According to r2SCAN meta-GGA, Y4N2S3 in #15 has a formation energy relative to the convex hull of 44 meV per atom, an E_coh of 6.08 eV/atom and a volumetric mass density of 4.44 g/cc.
At the DFT-LDA level, Rb2ZrI3Br3 in R3m (1 + 1 superlattice) shows an average volume per atom of 34 Å3/atom.
According to r2SCAN with independent particles and HSE06's gap, La3Sc2Ga3O12 garnet has an Abbe's number of 43.3.
At the r2SCAN+U level, iron(II) oxide in #15 (at 600 K) shows a phonon thermal conductivity (κph) of 4.6 W/(m K), a lattice contribution to thermal conductivity in the isotopically pure limit of 4.6 W/(m K), a lattice thermal conductivity at a crystallite size of 100 nm of 3.8 W/(m K), a lattice thermal diffusivity αL of 1.2 mm²/s, a CV of 3.84 MJ/(m³ K) and a heat-capacity-weighted anharmonic linewidth-to-frequency ratio in percent of 8.0.
At the r2SCAN meta-GGA level, HoPtIn in P-62m shows an unscreened Drude plasma frequency ħω_p of 3.98 eV, a lowest unscreened intraband plasma energy over electric-field directions of 3.19 eV, a lowest-energy plasmon of 14.25 eV, an absorptance averaged over the solar spectrum in the opaque limit of 46 %, a light transmittance τv of a 10 nm layer of 25 % and a hyperbolic window width of 0.00 eV.
According to r2SCAN with HSE06 band edges, interstitial hydrogen in LaZn3As3 in #62 (in the growth that favours it most) has a formation energy in the +1 charge state with the Fermi level at the valence band maximum of 1.25 eV, a formation energy in the 0 charge state with the Fermi level at the valence band maximum of 1.68 eV and a formation energy in the -1 charge state with the Fermi level at the valence band maximum of 2.13 eV.
According to r2SCAN meta-GGA, SrDy2S4 in #62 (at 600 K) has a cubic anharmonic force as a percentage of the harmonic force at classical thermal displacements of 25, a % of heat-carrying phonon scattering from 4ph processes of 14 and a percentage contribution of tunneling to thermal conductivity of 20.
According to r2SCAN meta-GGA, SrCu2Ga3 in Cmcm has a 3d orbital population per Cu atom (occupied states) of 9.7, a centroid of the occupied Cu 3d PDOS (EF = 0) of -3.64 eV, a 4s orbital population per Ga atom (occupied states) of 1.2, a centroid of the occupied Ga 4s PDOS (EF = 0) of -6.95 eV, a 4p orbital population per Ga atom (occupied states) of 2.6 and a centroid of the occupied Ga 4p PDOS (EF = 0) of -3.32 eV.
At the r2SCAN with HSE06 band edges level, interstitial hydrogen in Al4C2SeS in #82 shows a (+1/−1) defect level above the top of the valence band of 1.87 eV and a (+1/−1) defect level below the bottom of the conduction band of 0.42 eV.
According to HSE06+SOC, hole transport in Ag2CdGeS4 in #33 has a Seebeck coefficient (1e+18 cm⁻³ doping, 300 K) of 589 uV/K, a Seebeck coefficient (1e+19 cm⁻³ doping, 300 K) of 392 uV/K, a Seebeck coefficient (1e+20 cm⁻³ doping, 300 K) of 203 uV/K and a Seebeck coefficient (1e+21 cm⁻³ doping, 300 K) of 70 uV/K.
At the HSE06 hybrid DFT level, InGaAlP3 in #8 shows a calculated direct band gap of 2.424 eV and a hole effective mass mh* harmonically averaged over directions of 0.292 m_0.
According to r2SCAN meta-GGA, the (11-20) surface of NbGe2 in P6222 has a specific surface energy of 1.6 J m-2.